DFT results

Na₂O (space group No. 225) by PET-MAD-S 1.6+D3(BJ) (machine-learned potential) => mean lattice thermal conductivity at 300 K 11.20 W/(m K), mean lattice thermal conductivity at 300 K with a single isotope of each element 11.21 W/(m K)
KTe₄Zr₂ (space group No. 12) by r2SCAN+rVV10 => states at Fermi level with spin-orbit coupling 0.41 per eV per atom
Rb4SSe (space group R-3m) by PET-OMAD-S+D3(BJ) (machine-learned potential) => volume 37 Å³ per atom
Br₅Cs₂IRe (space group No. 107) by r2SCAN+rVV10 => nearest neighbours (Re–Br) 2.53 Å, nearest neighbours (Re–I) 2.72 Å, nearest neighbours (Cs–Br) 3.81 Å
AgAl₆La₂Si₄ (space group No. 166) by r2SCAN => elastic constant (C11) 148 GPa, elastic constant (C12) 45.9 GPa, elastic constant (C13) 50.2 GPa, elastic constant (C33) 147 GPa, elastic constant (C44) 45.7 GPa, elastic constant (C14) 14.4 GPa
RuTi₂ (space group No. 139) by r2SCAN (remark: metallic, and in good metals electrons carry most of the heat) => electronic thermal conductivity by Wiedemann Franz at 300 K 32 W/(m K), bulk over shear modulus 1.98, longitudinal sound speed 6.38 km/s, transverse sound speed 3.50 km/s, mean sound speed 3.90 km/s, Debye temperature 470 K, minimum lattice thermal conductivity 1.2 W/(m K)
Ba2CaIrO6 (space group Fm-3m), at 300 K by r2SCAN => median free path (heat carriers) 6.3 nm, median speed (heat carriers) 2.5 km/s, median lifetime (heat carriers) 3.9 ps
C2H3N (space group P21/c), at 6 GPa by rVV10 => lowest optical phonon at the zone centre (negative if imaginary) 99.05 cm⁻¹